tetragonal lead titanium oxide, substitutional In on the Pb site (In_Pb), doped with 16.7% indium by GGA-PBE (remark: doubtful) => largest local magnetic moment (spin contribution) 0.169 μ_B